We ran PET-MAD-S 1.6 (machine-learned potential) on a neutral vacancy on the fluorine sublattice (V(F)) (site 2 of 2) in Pd2RbF5 in Imma (32-site supercell, all Δμ = 0 relative to the elemental phases) and found that its defect formation energy is 2.65 eV.
We ran r2SCAN+rVV10 on Ca3Sr3As4P2 in P-62m (temp. 300 K) and found that its grain-interior phonon thermal conductivity parallel to a at 100 nm grain size is 2.1 W/(m K), its single-grain lattice thermal conductivity κl (b axis, 100 nm grain) is 2.1 W/(m K) and its lattice thermal conductivity κL of an individual 100 nm crystallite along the c axis is 2.4 W/(m K).
When SbAlPAs in R3m is calculated with r²SCAN, the electronic DOS in a window of about ±0.2 eV centered on the Fermi energy is 0.316 states/eV per atom and the average band velocity magnitude at EF is 10.01 10⁵ m/s.
When p-type transport in Ba3P6O6N8 in P-3 is calculated with HSE06 + spin-orbit coupling, the Seebeck coefficient at 600 K and a carrier concentration of 1e+18 cm⁻³ is 658 μV/K, the Seebeck coefficient at 600 K and a carrier concentration of 1e+19 cm⁻³ is 460 μV/K, the Seebeck coefficient at 600 K and a carrier concentration of 1e+20 cm⁻³ is 262 μV/K and the Seebeck coefficient at 600 K and a carrier concentration of 1e+21 cm⁻³ is 76 μV/K.
When potassium lead chloride in P2_1/c is calculated with r²SCAN (remark: it relaxed far from the starting structure), the elastic tensor component C44 is 12.7 GPa and the elastic tensor component C66 is 15.2 GPa.
We ran HSE06 on InRhRuTi in F-43m (remark: doubtful: it includes the strain energy of another functional's geometry) and found that its formation energy per atom is -0.82 eV atom⁻¹.
When the (102) surface of Li2AuAlSb2 in I-42d is calculated with r²SCAN, the surface energy per unit area is 0.41 J m-2.
We ran r2SCAN+rVV10 on TlF in P4/nmm and found that its single-layer electron affinity is 2.13 eV, its overall nucleus-to-nucleus thickness of the 2D sheet is 3.19 Å, its layer strain upon isolation from the bulk is 0.0 %, its interlayer distance in the bulk crystal is 6.13 Å and its closest atomic contact between neighboring layers is 3.71 Å.
We ran r²SCAN on BiIn7 in I4/mmm and found that its N_5s(EF) of In in states/(eV·In atom) is 0.12, its N_5p(EF) of In in states/(eV·In atom) is 0.28, its N_6s(EF) of Bi in states/(eV·Bi atom) is 0.043 and its N_6p(EF) of Bi in states/(eV·Bi atom) is 0.47.
When xenotime-type gadolinium arsenate is calculated with r²SCAN, the frequency of the lowest Γ-point optical mode (negative values denote imaginary frequencies) is 89.14 cm^-1.
When a film of cubic LaPt2(111) on orthorhombic Te2SO7(110) is calculated with r2SCAN+rVV10, the d_min (film–substrate) is 2.08 Å and the interface dipole potential step ΔV is -1.87 eV.
We ran r²SCAN on Zr2GeTe in P6_3/mmc and found that its incompressibility is 86 GPa.
When ordered ZnSe0.2S0.8 in I-4m2 (temp. 300 K) is calculated with r²SCAN, the grain-interior phonon thermal conductivity parallel to a at 100 nm grain size is 7.7 W/(m K), the single-grain lattice thermal conductivity κl (b axis, 100 nm grain) is 7.7 W/(m K) and the lattice thermal conductivity κL of an individual 100 nm crystallite along the c axis is 4.4 W/(m K).
We ran r²SCAN on WTaCN in P-6 and found that its average volume per atom is 11.3 Å^3/atom.
We ran HSE06 on gallium-site zinc (Zn(Ga)) in GaInAg2Ca4 in R-3m (1 out of 4) and found that its energy of substitution is 0.43 eV.
We ran r²SCAN on MoMgN2 in P6_3/mmc and found that its hole Fröhlich polaron binding energy is 19 meV and its Fröhlich polaron binding energy Ep (electron) is 32 meV.